Simulation summary

formula  space group  functional  remark  net moment per formula unit [μB]
Ni2La3RaO8  Amm2  r2SCAN+U  -  3.00
AuCuBaF6  C2  r2SCAN-L  -  0.00
Be3ZnP2N6  P1  r2SCAN  -  0.00
Na3Hg2  P42/mnm  r2SCAN  -  0.00
Rh4GaGeAs2  Pm  r2SCAN+rVV10  -  0.00
GaCo4Mn3  P4/mmm  r2SCAN  -  12.16
LuGe2  Cmcm  r2SCAN+rVV10  -  0.00
cubic potassium hexahydridosilicate  Fm-3m  r2SCAN  -  0.00
Hg2PbSeS2  R3m  HSE06+D3  -  0.00
PdLuGe  Imm2  r2SCAN  -  0.00
NiSbO2  R-3m  r2SCAN+U  -  0.00
VFe2Pt9  P4/mmm  PBEsol  other calculations of this phase find no net moment  9.79